Formula, Space group, Method, Result
Se4SnZr, "P-3m1, trigonal", vdW-DF-C09, unit cell volume (Z = 1) 152.3 Å³; volume per atom 25.38 Å³
Hf3RhCo2Al3, P-62m, DFT (r2SCAN), unit cell volume (Z = 1) 141.7 Å³
CaO3Zr, "R-3, rhombohedral", rigid-ion Morse (force field), unit cell volume (hexagonal axes) 417.6 Å³; number of formula units Z 6
La2PbSiO6, I4/m, MACE-MPA-0 (machine-learned potential), unit cell volume 274.8 Å³; number of atoms in the cell 20; volume per atom 13.74 Å³
AlB3N4, "Amm2, orthorhombic", N12, unit cell volume (16 atoms) 113.1 Å³
Hf2O9Sr3Zr, "P4/mmm, tetragonal", MACE-MPA-0 (machine-learned potential), unit cell volume 215.9 Å³; number of atoms in the cell 15
BGeTa4, "P4/mcc, tetragonal", r²SCAN+rVV10, unit cell volume 180.2 Å³; number of atoms in the cell 12; volume per atom 15.02 Å³
Y2MnZrS6, R3, DFT (r2SCAN), "unit cell volume (hexagonal axes, 30 atoms) 689.2 Å³; volume per atom 22.97 Å³"
CoCrO5Sr2, "Ima2, orthorhombic", r²SCAN+U, unit cell volume 473.8 Å³; number of atoms in the cell 36
Ca2N2Rh, "I4/mmm, tetragonal", SevenNet-0 (machine-learned potential), unit cell volume 162.3 Å³; number of atoms in the cell 10; volume per atom 16.23 Å³
Ba4LaSbSe4, "P4/nmm, tetragonal", DFT (PBE), unit cell volume (20 atoms) 729.8 Å³
AlAs4In3, "Pmm2, orthorhombic", DFT (PBEsol), unit cell volume 213.9 Å³; number of formula units Z 1; volume per atom 26.74 Å³
C2Cr2Fe, "Cmcm, orthorhombic", DFT (r2SCAN), unit cell volume 180.0 Å³; number of atoms in the cell 20
LaCuO, I4/mmm, DFT (PBE), unit cell volume 511.9 Å³; number of formula units Z 8
HfO4Pb, "I41/a, tetragonal", rev-vdW-DF2, unit cell volume 290.4 Å³; number of formula units Z 4
ilmenite-type MnNiO3, "R-3, rhombohedral", r²SCAN+U, "unit cell volume (hexagonal axes, Z = 6) 284.1 Å³"
Fe3Ga3Mn2, "Cm, monoclinic", DFT (r2SCAN), unit cell volume 210.4 Å³; number of atoms in the cell 16; volume per atom 13.15 Å³
Na2O4SnZn, "C2/m, monoclinic", DFT (LDA), unit cell volume 177.0 Å³; number of formula units Z 2
O6TeW, "P4/mmm, tetragonal", DFT (r2SCAN), unit cell volume 107.6 Å³; number of formula units Z 1
Br6ThTl2, "C2/c, monoclinic", r²SCAN+rVV10, unit cell volume 1143 Å³; number of formula units Z 4
IrS4, P21/c, r²SCAN+rVV10, unit cell volume 186.2 Å³; number of atoms in the cell 10; volume per atom 18.62 Å³
Hf3ZrC3P, Pmmm, MACE-MPA-0 (machine-learned potential), unit cell volume 111.6 Å³; number of atoms in the cell 8
wurtzite AlP, -, GFN1-xTB (tight binding), unit cell volume 86.08 Å³; number of atoms in the cell 4
Co4NiPd2, "R3m, rhombohedral", DFT (r2SCAN), unit cell volume (hexagonal axes) 254.6 Å³; number of atoms in the cell 21
Ir2InGa, P4/mmm, DFT (r2SCAN), unit cell volume (4 atoms) 61.20 Å³
AlB2-type B2Y, -, WC, unit cell volume (3 atoms) 35.64 Å³; volume per atom 11.88 Å³
AlTe, "R-3m, rhombohedral", HSE06+D3, "unit cell volume (hexagonal axes, Z = 6) 353.6 Å³"
CoTa, "P63/mmc, hexagonal", DFT (PBEsol), unit cell volume 164.0 Å³; number of formula units Z 6; volume per atom 13.66 Å³
Mo2Nb2O11, "C2/m, monoclinic", DFT (r2SCAN), unit cell volume (30 atoms) 489.9 Å³; volume per atom 16.33 Å³
ordered Cd0.5Zn0.5S, "P3m1, trigonal", Stillinger-Weber (force field), unit cell volume 88.63 Å³; number of atoms in the cell 4; volume per atom 22.16 Å³
LaLuV2O8, I-4m2, hybrid DFT (HSE06), unit cell volume (Z = 2) 335.0 Å³; volume per atom 13.96 Å³
Cu16NiFe7Sn8Se32, Cm, DFT (r2SCAN), unit cell volume 2930 Å³; number of formula units Z 2; volume per atom 22.89 Å³